Simulation summary

## NbW (space group Cmmm, #65)
PBEsol+DMFT results
electronic heat capacity coefficient γ: 2.864 mJ/(mol K²)

## ScTi6Sn4 (space group R-3m)
r²SCAN results
energy above hull: 0.0 meV/atom
cohesive energy: 4.56 eV/atom
states at Fermi level: 0.70 per eV per atom
unenhanced Sommerfeld coefficient: 18.3 mJ/(mol K²)
density: 6.17 g/cm³
formation energy with spin-orbit coupling: -0.456 eV/atom

## CrFeCo2 (space group Imm2, #44)
r²SCAN results
energy above hull: 232 meV/atom
cohesive energy: 4.28 eV/atom
states at Fermi level: 0.64 per eV per atom
unenhanced Sommerfeld coefficient: 6.04 mJ/(mol K²)
density: 8.07 g/cm³

## BaAl2S4 (space group I422, #97)
r2SCAN+rVV10 results
isochoric heat capacity (50 K): 39.9 J/(mol K)
isochoric heat capacity (100 K): 83.3 J/(mol K)
isochoric heat capacity (200 K): 130.9 J/(mol K)
isochoric heat capacity (298 K): 151.2 J/(mol K)
isochoric heat capacity (600 K): 168.0 J/(mol K)
isochoric heat capacity (1000 K): 172.2 J/(mol K)

## RuAgO3 (space group Pmmm)
PBEsol+DMFT results
electronic heat capacity coefficient γ: 11.270 mJ/(mol K²)

## CuNiAuO4 (space group Imma, #74)
r2SCAN+U results
energy above hull: 145 meV/atom
states at Fermi level: 0.35 per eV per atom
unenhanced Sommerfeld coefficient: 5.74 mJ/(mol K²)
density: 8.16 g/cm³
formation energy with spin-orbit coupling: -0.569 eV/atom

## CaCu5 (space group R32)
r²SCAN results
energy above hull: 265 meV/atom
cohesive energy: 3.44 eV/atom
states at Fermi level: 0.32 per eV per atom
unenhanced Sommerfeld coefficient: 4.50 mJ/(mol K²)
density: 7.01 g/cm³

## La3Mg3Co2 (space group C2/m, #12)
r²SCAN results
energy above hull: 100 meV/atom
cohesive energy: 3.31 eV/atom
states at Fermi level: 0.68 per eV per atom
unenhanced Sommerfeld coefficient: 12.88 mJ/(mol K²)
density: 4.95 g/cm³

## Pt2CuAl (space group I4/mmm)
PET-OMAD-S (machine-learned potential) results
lowest optical phonon at the zone centre (negative if imaginary): 94.81 cm⁻¹
mean linear thermal expansion coefficient at 300 K: 10.65 10⁻⁶/K
mean Grüneisen parameter at 300 K: 2.252
heat capacity at constant pressure at 300 K: 95.64 J/(mol K)
entropy at 298.15 K: 135.92 J/(mol K)

## PdHg (space group P213, #198)
r2SCAN, harmonic, at constant volume results
harmonic heat capacity at 298 K by r2SCAN: 49.0 J/(mol K)

## anti-Ruddlesden–Popper Ca4As2O (space group I4/mmm, #139)
GGA-PBEsol results
entropy at 298.15 K: 228.76 J/(mol K)

## MgNbRuRh (space group F-43m, #216)
r²SCAN results
energy above hull: 2 meV/atom
cohesive energy: 5.46 eV/atom
states at Fermi level: 0.11 per eV per atom
unenhanced Sommerfeld coefficient: 1.00 mJ/(mol K²)
density: 8.81 g/cm³

## TiPdZn (space group P4/nmm, #129)
r²SCAN results
energy above hull: 49 meV/atom
cohesive energy: 3.89 eV/atom
states at Fermi level: 0.52 per eV per atom
unenhanced Sommerfeld coefficient: 3.69 mJ/(mol K²)
density: 8.16 g/cm³

## CrRhPtPd (space group P4mm, #99), (100) in-plane biaxial strain of -3%
PBEsol+DMFT results
electronic heat capacity coefficient γ: 13.920 mJ/(mol K²)

## LaAg2Zn (space group C2/c, #15)
r²SCAN results
energy above hull: 38 meV/atom
cohesive energy: 3.05 eV/atom
states at Fermi level: 0.49 per eV per atom
unenhanced Sommerfeld coefficient: 4.64 mJ/(mol K²)
density: 7.98 g/cm³

## antifluorite Mg2Si
r²SCAN results
isochoric heat capacity (50 K): 8.7 J/(mol K)
isochoric heat capacity (100 K): 33.6 J/(mol K)
isochoric heat capacity (200 K): 59.1 J/(mol K)
isochoric heat capacity (298 K): 67.2 J/(mol K)
isochoric heat capacity (600 K): 72.9 J/(mol K)
isochoric heat capacity (1000 K): 74.1 J/(mol K)
observed: heat capacity 67.9 J/(mol K) (298 K)